* Mg4VO5 [C2/m], temperature: 300, grain: 50: r2SCAN+U four-phonon contribution to the total scattering rate of heat-carrying phonons at 300 K (BTE, r2SCAN+U) 6.4 %, Λ50 (r2SCAN+U phonon BTE, 300 K) 47.3 nm, fraction of bulk lattice thermal conductivity retained at a grain size of 50 nm (300 K, r2SCAN+U) 49.1 %